Calculated properties

Within r2SCAN meta-GGA, PbHgCa6O2 (Fm-3m, #225) is found to have a volume of the conventional unit cell (Z = 4) of 898.8 Å³.
Within HSEsol, Al4CuCo2 (C2/m, #12) (remark: doubtful) is found to have a unit-cell volume of 190.2 Å³ and a number of formula units Z of 2.
anti-K2NiF4-type Bi2Ca4O was studied in r2SCAN meta-GGA, where its unit cell volume equals 370.3 Å³, its number of formula units Z equals 2 and its volume per atom equals 26.45 Å³.
TaTe5 (Cmcm) was studied in r2SCAN+rVV10, where its conventional cell volume (Z = 4) equals 755.8 Å³.
Within r2SCAN meta-GGA, CaLaAsTe (R3m) is found to have a cell volume (hexagonal axes, Z = 3) of 374.9 Å³.
Within DFT-LDA, ZrPSe (Immm, #71) is found to have a volume of the conventional unit cell (Z = 4) of 218.7 Å³.
BiMgCa2As (Cmc2_1, #36) was studied in PET-OMat-S (machine-learned potential), where its volume of the unit cell equals 567.0 Å³, its number of atoms in the cell equals 20 and its volume per atom equals 28.35 Å³.
Within r2SCAN-L, ordered K2LiAl0.5Ga0.5P2 (I222, #23) is found to have a conventional cell volume of 545.3 Å³, a number of atoms in the cell of 24 and a volume per atom of 22.72 Å³.
BiSbO4 (I41/a) was studied in AM05, where its unit cell volume (24 atoms) equals 324.6 Å³.
Within PET-MAD-S 1.6 (machine-learned potential), MgHgZn3Te5 (R3m) is found to have a cell volume V (hexagonal axes) of 925.9 Å³ and a number of formula units Z of 3.
Within r2SCAN meta-GGA, Mo2NH (Imma, #74) is found to have a conventional cell volume of 150.9 Å³ and a number of formula units Z of 4.
cubic titanium(IV) oxide (Fm-3m, #225) was studied in r2SCAN meta-GGA, where its unit cell volume (Z = 4) equals 110.8 Å³ and its volume per atom equals 9.231 Å³.
Within DFT (PBEsol), BiHfCd (Fmmm, #69) is found to have a volume of the conventional unit cell (24 atoms) of 576.7 Å³.
SnBaK2O4 (P-1, #2) was studied in DFT (PBEsol), where its volume of the unit cell equals 138.2 Å³, its number of formula units Z equals 1 and its volume per atom equals 17.28 Å³.
YAgCs2Cl6 (Fm-3m, #225) was studied in MACE-MPA-0 (machine-learned potential), where its unit cell volume equals 1289 Å³ and its number of atoms in the cell equals 40.
NbRuSr2O6 (P4/mmm, #123) was studied in DFT (PBE), where its unit cell volume (10 atoms) equals 129.8 Å³.
Ba2BiInSe5 (Cmc21) was studied in B3LYP, where its unit cell volume (36 atoms) equals 1185 Å³.
bixbyite yttrium(III) oxide was studied in r2SCAN0, where its cell volume V (80 atoms) equals 1181 Å³.
Within HSE06 hybrid DFT, CdLa2MnO6 (R-3) is found to have a unit-cell volume (hexagonal axes, Z = 3) of 385.7 Å³.
Rb2LaBiTe4 (P2/m) was studied in DFT-LDA, where its unit-cell volume equals 301.2 Å³ and its number of atoms in the cell equals 8.
Al9NiRu2Cu4 (P4mm, #99) was studied in BEEF-vdW, where its volume of the conventional unit cell equals 219.0 Å³ and its number of formula units Z equals 1.
Within DFT (PBEsol), ordered Rb0.5Cs0.5TlBr0.5Cl1.5 (Pm, #6) is found to have a conventional cell volume of 287.3 Å³ and a number of atoms in the cell of 8.
Within DFT (PBE), HfMg4N4 (P-43m, #215) is found to have a cell volume V of 119.2 Å³ and a number of formula units Z of 1.
K2BeGeTe4 (I-4) was studied in rSCAN, where its conventional cell volume (16 atoms) equals 540.4 Å³.